{"formula": "monoclinic AgO6ScSi2", "sg": "C2/c, no. 15", "xc": "r²SCAN", "per-atom electron population of the occupied Ag(4d) states": 9.9, "occupied Ag 4d band center relative to the valence band maximum [eV]": -1.23, "per-atom electron population of the occupied Sc(3d) states": 1.2, "occupied Sc 3d band center relative to the valence band maximum [eV]": -3.89, "per-atom electron population of the occupied Si(3p) states": 0.9, "occupied Si 3p band center relative to the valence band maximum [eV]": -5.38}
{"formula": "NaCuPO4", "sg": "P21/c", "xc": "r2SCAN+U", "per-atom electron population of the occupied Cu(3d) states": 9.2, "occupied Cu 3d band center relative to the valence band maximum [eV]": -3.43, "per-atom electron population of the occupied P(3p) states": 1.1, "occupied P 3p band center relative to the valence band maximum [eV]": -5.37, "per-atom electron population of the occupied O(2p) states": 5.1, "occupied O 2p band center relative to the valence band maximum [eV]": -3.14}
{"formula": "cubic F8In3Pa", "sg": "Pm-3m, no. 221", "xc": "r²SCAN", "per-atom electron population of the occupied Pa(5f) states": 1.3, "occupied Pa 5f band center relative to the valence band maximum [eV]": -3.96, "per-atom electron population of the occupied F(2p) states": 5.5, "occupied F 2p band center relative to the valence band maximum [eV]": -4.11}
{"formula": "tetragonal Ge4Ir3RhSr2", "sg": "P-4m2, no. 115", "xc": "r²SCAN", "per-atom electron population of the occupied Rh(4d) states": 8.5, "occupied Rh 4d band centre relative to EF [eV]": -2.80, "per-atom electron population of the occupied Ir(5d) states": 8.2, "occupied Ir 5d band centre relative to EF [eV]": -2.94, "per-atom electron population of the occupied Ge(4s) states": 1.5, "occupied Ge 4s band centre relative to EF [eV]": -9.30}
{"formula": "BaGe2O2N2", "sg": "Pbcn", "xc": "r²SCAN", "per-atom electron population of the occupied Ba(5p) states": 5.9, "occupied Ba 5p band center relative to the valence band maximum [eV]": -10.95, "per-atom electron population of the occupied Ge(4s) states": 0.7, "occupied Ge 4s band center relative to the valence band maximum [eV]": -8.02, "per-atom electron population of the occupied Ge(4p) states": 1.1, "occupied Ge 4p band center relative to the valence band maximum [eV]": -3.74}
{"formula": "rhombohedral Ru4ThY3", "sg": "R-3m, no. 166", "xc": "r²SCAN", "per-atom electron population of the occupied Ru(4d) states": 7.4, "occupied Ru 4d band centre relative to EF [eV]": -1.76}
{"formula": "tetragonal Ra2CmMoO6", "sg": "I4/mmm, no. 139", "xc": "r2SCAN+U", "Cm 6d electron count per atom (filled states)": 1.4, "occupied Cm 6d band center relative to the VBM [eV]": -4.40, "Cm 5f electron count per atom (filled states)": 7.1, "occupied Cm 5f band center relative to the VBM [eV]": -1.79, "per-atom electron population of the occupied Mo(4d) states": 3.5, "occupied Mo 4d band center relative to the valence band maximum [eV]": -4.94}
{"formula": "orthorhombic Au3Cu2In", "sg": "Cmmm, no. 65", "xc": "r²SCAN", "per-atom electron population of the occupied Cu(3d) states": 9.8, "occupied Cu 3d band centre relative to EF [eV]": -2.55, "per-atom electron population of the occupied Au(5d) states": 9.7, "occupied Au 5d band centre relative to EF [eV]": -4.92, "per-atom electron population of the occupied In(5s) states": 1.3, "occupied In 5s band centre relative to EF [eV]": -6.31}
{"formula": "trigonal Ba2InSn6", "sg": "P-3m1, no. 164", "xc": "r²SCAN", "per-atom electron population of the occupied Ba(5p) states": 6.0, "occupied Ba 5p band centre relative to EF [eV]": -14.33, "per-atom electron population of the occupied In(5s) states": 1.3, "occupied In 5s band centre relative to EF [eV]": -5.41, "per-atom electron population of the occupied In(5p) states": 2.0, "occupied In 5p band centre relative to EF [eV]": -3.59}
{"formula": "SrGeSeO6", "sg": "P312", "xc": "r²SCAN", "per-atom electron population of the occupied Ge(4s) states": 0.6, "occupied Ge 4s band center relative to the valence band maximum [eV]": -7.33, "per-atom electron population of the occupied Ge(4p) states": 1.0, "occupied Ge 4p band center relative to the valence band maximum [eV]": -4.25, "per-atom electron population of the occupied Se(4p) states": 1.4, "occupied Se 4p band center relative to the valence band maximum [eV]": -5.82}
{"formula": "triclinic CsLi7O14P4", "sg": "P-1, no. 2", "xc": "r²SCAN", "per-atom electron population of the occupied Cs(5p) states": 6.0, "occupied Cs 5p band center relative to the valence band maximum [eV]": -5.91, "per-atom electron population of the occupied P(3p) states": 1.1, "occupied P 3p band center relative to the valence band maximum [eV]": -4.77, "per-atom electron population of the occupied O(2p) states": 5.1, "occupied O 2p band center relative to the valence band maximum [eV]": -2.44}
{"formula": "monoclinic Ge2Rb2S5", "sg": "C2/c, no. 15", "xc": "r2SCAN+rVV10", "per-atom electron population of the occupied Rb(4p) states": 6.0, "occupied Rb 4p band center relative to the valence band maximum [eV]": -9.83, "per-atom electron population of the occupied Ge(4s) states": 1.2, "occupied Ge 4s band center relative to the valence band maximum [eV]": -9.98, "per-atom electron population of the occupied Ge(4p) states": 2.2, "per-atom electron population of the occupied S(3p) states": 4.7}
{"formula": "tetragonal RuSi4Zn", "sg": "I4/mcm, no. 140", "xc": "r²SCAN", "per-atom electron population of the occupied Ru(4d) states": 7.6, "occupied Ru 4d band centre relative to EF [eV]": -4.05, "per-atom electron population of the occupied Zn(3d) states": 9.9, "occupied Zn 3d band centre relative to EF [eV]": -8.37, "per-atom electron population of the occupied Si(3p) states": 2.8, "occupied Si 3p band centre relative to EF [eV]": -4.88}
{"formula": "trigonal CsF6HgNa", "sg": "P312, no. 149", "xc": "r²SCAN", "per-atom electron population of the occupied Cs(5p) states": 6.0, "occupied Cs 5p band center relative to the valence band maximum [eV]": -4.43, "per-atom electron population of the occupied Hg(5d) states": 9.3, "occupied Hg 5d band center relative to the valence band maximum [eV]": -5.42, "per-atom electron population of the occupied F(2p) states": 5.6, "occupied F 2p band center relative to the valence band maximum [eV]": -1.66}
{"formula": "triclinic O8PaPuV2", "sg": "P1, no. 1", "xc": "r2SCAN+U", "per-atom electron population of the occupied Pa(6d) states": 1.5, "occupied Pa 6d band center relative to the valence band maximum [eV]": -5.33, "per-atom electron population of the occupied Pa(5f) states": 1.4, "occupied Pa 5f band center relative to the valence band maximum [eV]": -3.77, "per-atom electron population of the occupied Pu(6d) states": 1.3, "occupied Pu 6d band center relative to the valence band maximum [eV]": -5.10}
{"formula": "hexagonal Ga3IrNb2", "sg": "P63/mmc, no. 194", "xc": "r²SCAN", "per-atom electron population of the occupied Ga(4p) states": 2.3, "occupied Ga 4p band centre relative to EF [eV]": -4.30}